First-principles data

At the AM05 level, trigonal InAlPAs in P3m1 shows a unit cell volume of 96.81 Å³ and a number of formula units Z of 1.
At the DFT-r2SCAN level, AlSn3I5Cl4 in P-3 shows a unit cell volume (26 atoms) of 1017 Å³.
At the GFN1-xTB (tight binding) level, zinc blende SnGe shows a unit cell volume (8 atoms) of 226.2 Å³.
At the PBE+D3(BJ) level, Al2SeS in P3m1 shows a unit cell volume of 183.1 Å³ and a number of formula units Z of 2.